{"formula": "Mo3 Ni1 Pt2 Si3", "sg": "P3m1", "xc": "PBEsol", "density of states N(E) averaged over approximately E_F ± 0.2 eV [states/eV per atom]": 0.601, "Voigt–Reuss–Hill shear modulus [GPa]": 26.30, "Young's modulus (Voigt–Reuss–Hill average) [GPa]": 75.41, "single-crystal elastic constant C11 [GPa]": 217.5, "single-crystal elastic constant C12 [GPa]": 190.4, "single-crystal elastic constant C13 [GPa]": 152.6}
{"formula": "In4 Ni2 Pt1", "sg": "R-3m", "xc": "mBEEF", "density of states N(E) averaged over approximately E_F ± 0.2 eV [states/eV per atom]": 0.534}
{"formula": "Ag1 Ni1 Y2", "sg": "Amm2", "case": "constrained to the Y2PtAg lattice", "xc": "r²SCAN", "density of states N(E) averaged over approximately E_F ± 0.2 eV [states/eV per atom]": 0.675, "⟨v_F⟩ [10⁵ m/s]": 4.223}
{"formula": "Pd1 Rh2 Zr1", "sg": "P4/mmm", "xc": "r²SCAN", "density of states N(E) averaged over approximately E_F ± 0.2 eV [states/eV per atom]": 0.931, "⟨v_F⟩ [10⁵ m/s]": 3.799, "direction-averaged ω_p [eV]": 5.433, "in-plane Drude plasma frequency [eV]": 5.501, "c-axis Drude plasma frequency [eV]": 5.294, "⟨ρλ⟩ (orientational average) [10⁻¹⁶ Ω m²]": 7.980}
{"formula": "carbon ditelluride", "sg": "Cmce", "case": "under 1.5 GPa", "xc": "HSE06+D3(BJ)", "density of states N(E) averaged over approximately E_F ± 0.2 eV [states/eV per atom]": 0.070}
{"formula": "Ni3Co4", "sg": "I4/mmm", "xc": "r²SCAN", "density of states N(E) averaged over approximately E_F ± 0.2 eV [states/eV per atom]": 0.899, "degree of spin polarisation around E_F [%]": -71.38, "highest spin magnetic moment among all atomic sites [Bohr magnetons]": 1.952}
{"formula": "titanium digermanide", "sg": "I4/mmm", "case": "constrained to the MoGe2 lattice", "xc": "PBEsol", "density of states N(E) averaged over approximately E_F ± 0.2 eV [states/eV per atom]": 0.864, "⟨v_F⟩ [10⁵ m/s]": 4.377, "single-crystal elastic constant C11 [GPa]": 158.7, "single-crystal elastic constant C12 [GPa]": 170.4, "single-crystal elastic constant C13 [GPa]": 115.7, "single-crystal elastic constant C33 [GPa]": 295.8}
{"formula": "Pt2 Ru4 Ta1 W1", "sg": "C2/m", "xc": "rVV10", "density of states N(E) averaged over approximately E_F ± 0.2 eV [states/eV per atom]": 0.796}
{"formula": "Ag1 Ni1 Sn2", "sg": "P21/m", "case": "uniaxially strained by -3% along [010]", "xc": "PBEsol", "density of states N(E) averaged over approximately E_F ± 0.2 eV [states/eV per atom]": 0.374, "energy relative to the unstrained structure [meV per atom]": 0.871, "tension-positive uniaxial stress [GPa]": -0.593}
{"formula": "Al2 Ir3 Sr1", "sg": "P6/mmm", "xc": "SCAN+rVV10", "remark": "doubtful", "density of states N(E) averaged over approximately E_F ± 0.2 eV [states/eV per atom]": 0.518}
{"formula": "Cu8 Mo1", "sg": "I4/mmm", "xc": "vdW-DF3-opt1", "remark": "doubtful: the cells may differ in a second way, such as a distortion that only some of them made, so their differences needn't come from the stated change", "density of states N(E) averaged over approximately E_F ± 0.2 eV [states/eV per atom]": 0.492}
{"formula": "Ga1 Hf6 P2", "sg": "P-62m", "case": "(10-10)-oriented surface, 12.3 Å thin film", "xc": "r²SCAN", "density of states N(E) averaged over approximately E_F ± 0.2 eV [states/eV per atom]": 0.731}